Simulation summary

According to SevenNet-0 (machine-learned potential), Sr2ScO3F (space group P4/nmm) has a cell volume V of 217.6 Å³ and a number of formula units Z of 2.
At the DFT (r2SCAN) level, Ba2Co2Ge2N (space group P-1) shows a cell volume V of 150.2 Å³ and a number of formula units Z of 1.
According to DFT (r2SCAN), HoNiC2 (space group Amm2) has a cell volume V (8 atoms) of 94.88 Å³ and a volume per atom of 11.86 Å³.
According to hybrid DFT (HSE06), Na2HgSiS3Se (space group Cm) has a cell volume V of 379.5 Å³ and a number of formula units Z of 2.
At the DFT (PBEsol) level, RbFeF6 (space group R-3m) shows a cell volume V (hexagonal axes) of 371.7 Å³ and a number of atoms in the cell of 24.
According to DFT (PBEsol), chalcopyrite AgAlS2 (space group I-42d) has a cell volume V (Z = 4) of 330.8 Å³.
At the DFT (r2SCAN) level, IrCu3Al4 (space group P4/mmm) shows a cell volume V (Z = 1) of 104.5 Å³.
At the DFT (r2SCAN) level, W3Ir (space group Pm-3n) shows a cell volume V (Z = 2) of 124.9 Å³ and a volume per atom of 15.61 Å³.
According to DFT (PBEsol), PaIr3 (space group Pm-3m) has a cell volume V of 65.82 Å³ and a number of formula units Z of 1.
According to r²SCAN+rVV10, Ba3Ti3O8 (space group C2/m) has a cell volume V (28 atoms) of 387.2 Å³ and a volume per atom of 13.83 Å³.
According to DFT (r2SCAN), BiTiO3 (space group Pm-3m) has a cell volume V of 61.29 Å³ and a number of formula units Z of 1.
At the DFT (r2SCAN) level, MgReN3 (space group Cc) shows a cell volume V (Z = 4) of 360.2 Å³ and a volume per atom of 18.01 Å³.
At the DFT (PBEsol) level, MgAs2 (space group I4122) shows a cell volume V of 284.3 Å³ and a number of atoms in the cell of 12.
According to HSEsol, CuAsTeSe (space group Pnma) has a cell volume V (16 atoms) of 381.6 Å³.
According to DFT (PBEsol), ordered GaP0.5As0.5 (space group Pmn21) has a cell volume V (8 atoms) of 170.5 Å³ and a volume per atom of 21.31 Å³.
According to PET-OMat-S (machine-learned potential), Cd3InPAs2 (space group P-6m2) has a cell volume V (Z = 1) of 180.8 Å³.
According to vdW-DF2, KAsSe2 (space group Cc) has a cell volume V of 1090 Å³, a number of formula units Z of 8 and a volume per atom of 34.07 Å³.
At the r²SCAN+rVV10 level, Th2Bi (space group I4/mmm) shows a cell volume V (Z = 4) of 379.2 Å³ and a volume per atom of 31.60 Å³.
According to DFT (r2SCAN), LuRu3Ge2 (space group P6/mmm) has a cell volume V (6 atoms) of 99.54 Å³.
According to DFT (LDA), Heusler MnNi2Sb (space group Fm-3m) has a cell volume V (Z = 4) of 205.4 Å³.
At the DFT (PBEsol) level, In4PAs2Sb (space group I-42m) shows a cell volume V of 462.6 Å³ and a number of atoms in the cell of 16.
According to r²SCAN+rVV10, Cd2MnI5Cl (space group Cm) has a cell volume V (18 atoms) of 607.8 Å³.
According to DFT (r2SCAN), Au2SiP2 (space group I-42d) has a cell volume V of 359.2 Å³ and a number of formula units Z of 4.
At the DFT (r2SCAN) level, TlGeSbBr6 (space group P312) shows a cell volume V (9 atoms) of 326.4 Å³.
At the rVV10 level, HfSeTe (space group Cm) shows a cell volume V of 864.4 Å³ and a number of formula units Z of 10.
According to DFT (PBEsol), Ca2Mg4PdPt3 (space group Amm2) has a cell volume V (Z = 2) of 405.3 Å³ and a volume per atom of 20.26 Å³.
According to rev-vdW-DF2, SiO2 (space group I4/mcm) has a cell volume V (Z = 4) of 152.9 Å³.
According to DFT (PBE), Lu2S3 (space group Fddd) has a cell volume V of 1952 Å³ and a number of atoms in the cell of 80.
According to DFT (PBEsol), Co2RuNiCu3 (space group Fmm2) has a cell volume V of 314.8 Å³ and a number of atoms in the cell of 28.
At the rVV10 level, Ir2RhP3I5Cl (space group Cm) shows a cell volume V of 617.8 Å³, a number of atoms in the cell of 24 and a volume per atom of 25.74 Å³.
At the DFT (r2SCAN) level, BiAlSn6O16 (space group Cm) shows a cell volume V (Z = 2) of 570.2 Å³.
At the PET-OMat-S (machine-learned potential) level, Lu3ScHfN4 (space group Cm) shows a cell volume V (Z = 2) of 255.2 Å³.